DFT results

Task: estimate the PET-OMat-S (machine-learned potential) result for hexagonal Ti₂RhPtZn₂ [P6̄m2].
Answer: min. optical phonon freq. at Γ (imag. as negative) 14.12 1/cm

Task: estimate the r2SCAN result for rhombohedral Cs₂K₂ZnBi₂ [R3̄m].
Answer: min. optical phonon freq. at Γ (imag. as negative) 20.61 1/cm

Task: estimate the HSE06 result for cubic Sc₂Rh₆B [Fm3̄m].
Answer: min. optical phonon freq. at Γ (imag. as negative) 125.1 1/cm

Q: What does PBEsol give for trigonal Al₂NP [P3m1] (+1% (0001) biaxial strain)?
A: The min. optical phonon freq. at Γ (imag. as negative) is 76.77 1/cm.